1. tetragonal Ba3PtO4 (space group I4/mmm): DFT-HSE06 cell volume (16 atoms) 289.9 Å³
2. orthorhombic SiCP2 (space group Pmn2_1): r2SCAN+D3(BJ) cell volume 116.3 Å³, number of formula units Z 2
3. tetragonal FePt12Sn3 (space group P4/mmm): DFT-r2SCAN cell volume (16 atoms) 254.4 Å³
4. hexagonal NbMnGe (space group P-62m): DFT-PBEsol cell volume 128.3 Å³, number of formula units Z 3
5. orthorhombic Ti2Ni3Pd3 (space group C222): PET-OMat-S (machine-learned potential) cell volume 216.5 Å³, number of formula units Z 2
6. orthorhombic VFeH (space group Pmma): DFT-r2SCAN cell volume 53.76 Å³, number of formula units Z 2
7. orthorhombic platinum diantimonide (PtSb2) (space group Pnnm): DFT-HSE06 cell volume 140.7 Å³, number of atoms in the cell 6
8. ZnHgSSe (space group P3m1): MACE-MPA-0 (machine-learned potential) cell volume 101.4 Å³, number of formula units Z 1
9. tetragonal Ni2CuSn (space group I4/mmm): DFT-r2SCAN cell volume 103.4 Å³, number of formula units Z 2
10. CsMgH2F (space group P4/mmm): DFT-PBEsol cell volume (5 atoms) 73.86 Å³
11. monoclinic Sb2Ga2STe5 (space group Cm): rev-vdW-DF2 cell volume 579.5 Å³, number of formula units Z 2
12. hexagonal ZrAgAl (space group P-6m2): SOGGA cell volume (3 atoms) 54.16 Å³
13. tetragonal Tm2FeGa6Bi2 (space group P4/mmm): DFT-PBE cell volume (Z = 1) 231.0 Å³
14. monoclinic niobium pentoxide (Nb2O5) (space group C2/m): DFT-r2SCAN cell volume (14 atoms) 241.1 Å³
15. monoclinic Fe3PaO8 (space group Cm): r2SCAN+U cell volume 281.0 Å³, number of atoms in the cell 24
16. monoclinic Ti2TaMoNb2C6 (space group C2): PET-MAD-S 1.6 (machine-learned potential) cell volume (24 atoms) 256.9 Å³, volume per atom 10.70 Å³
17. tetragonal CaIn2As (space group P4/mmm): WC cell volume (Z = 1) 96.83 Å³
18. tetragonal Zr3Co2Ru (space group P4/mmm): DFT-r2SCAN cell volume 100.9 Å³, number of atoms in the cell 6
19. orthorhombic CdGeO2Cl2 (space group Pmm2): DFT (LDA) cell volume 97.97 Å³, number of formula units Z 1, volume per atom 16.33 Å³
20. monoclinic scandium niobate (ScNbO4) (space group C2/m): DFT-r2SCAN cell volume (24 atoms) 328.8 Å³, volume per atom 13.70 Å³
21. rhombohedral Ti2Rh2In3 (space group R-3m): DFT-r2SCAN cell volume (hexagonal axes) 383.0 Å³, number of atoms in the cell 21
22. cubic InW (space group Pm-3m): DFT (LDA) cell volume (2 atoms) 34.69 Å³, volume per atom 17.34 Å³
23. hexagonal Hf4Bi3Te (space group P-6m2): r2SCAN+rVV10 cell volume 206.8 Å³, number of atoms in the cell 8, volume per atom 25.85 Å³
24. cubic TaNiCo4 (space group F-43m): PET-OMat-S (machine-learned potential) cell volume (Z = 4) 286.9 Å³